[DFT (r2SCAN)] Au4 Hg1 Pd3 Po4 Te6 (#12): volume of the unit cell (Z = 2) = 937.8 Å³
[DFT (r2SCAN)] Pt4SeS3 (I-42m): unit cell volume = 310.2 Å³, number of formula units Z = 2
[PET-OMat-S (machine-learned potential)] Cu1 Hf1 In1 Pd1 (#216): unit cell volume (Z = 4) = 274.8 Å³
[r2SCAN+U+rVV10] Br3 Rb1 Ti1 (#2): volume of the unit cell (Z = 2) = 308.2 Å³
[DFT (r2SCAN)] ZrTaO3F3 (R3): cell volume (hexagonal axes) = 387.4 Å³, number of atoms in the cell = 24
[optB88-vdW] Sb2Te3 (R-3m): cell volume V (hexagonal axes) = 502.9 Å³, number of formula units Z = 3
[r2SCAN+U] Ta2V4O9 (R-3): unit cell volume (hexagonal axes) = 985.5 Å³, number of atoms in the cell = 90, volume per atom = 10.95 Å³
[rev-vdW-DF2] trigonal GeSb4Te7: unit cell volume (12 atoms) = 379.5 Å³
[vdW-DF2] D022 VNi3 (#139): volume of the unit cell = 96.24 Å³, number of formula units Z = 2, volume per atom = 12.03 Å³
[DFT (r2SCAN)] Ag6 La1 Ti1 (#6): unit cell volume = 1588 Å³, number of formula units Z = 10
[DFT (PBEsol)] SrZn4 (I4/mmm): volume of the conventional unit cell = 188.6 Å³, number of atoms in the cell = 10
[PET-MAD-S 1.6 (machine-learned potential)] Al1 C2 Ge1 Mo4 (#187): unit-cell volume (8 atoms) = 107.0 Å³, volume per atom = 13.37 Å³